Calculated properties

Within r2SCAN, bismuth tantalate (BiTaO4) (No. 20) is found to have a conventional cell volume of 433.7 Å³, a number of formula units Z of 4 and a volume per atom of 18.07 Å³.
SnLi5 (No. 71) was studied in r2SCAN, where its unit cell volume equals 640.1 Å³ and its number of atoms in the cell equals 36.
TlAgSc2 (No. 225) was studied in r2SCAN+rVV10, where its unit cell volume equals 338.2 Å³ and its number of formula units Z equals 4.
lanthanum copper oxyselenide (LaCuOSe) (No. 129) was studied in PBEsol, where its unit cell volume (8 atoms) equals 139.4 Å³.
Within MACE-MPA-0 (machine-learned potential), Sc4TaPN4 (Immm) is found to have a volume of the unit cell (Z = 2) of 248.3 Å³.
GaRhZr (No. 194) was studied in SevenNet-l3i5 (machine-learned potential), where its conventional cell volume (Z = 2) equals 102.7 Å³ and its volume per atom equals 17.11 Å³.
Within r2SCAN+U, NbFe5O10 (No. 2) is found to have a volume of the conventional unit cell of 172.2 Å³, a number of atoms in the cell of 16 and a volume per atom of 10.76 Å³.
PaNaKF6 (No. 147) was studied in r2SCAN, where its conventional cell volume equals 263.9 Å³ and its number of formula units Z equals 2.
AlCo2Li (No. 139) was studied in r2SCAN, where its conventional cell volume equals 93.60 Å³ and its number of formula units Z equals 2.
MgLa2SnO6 (R-3) was studied in mBEEF, where its unit cell volume (hexagonal axes, Z = 3) equals 388.6 Å³ and its volume per atom equals 12.95 Å³.
Within B3LYP, green phase CuSm2BaO5 is found to have a volume of the unit cell (36 atoms) of 539.3 Å³ and a volume per atom of 14.98 Å³.
Within r2SCAN, LaRuRhP2 (I-4m2) is found to have a cell volume (Z = 2) of 179.0 Å³.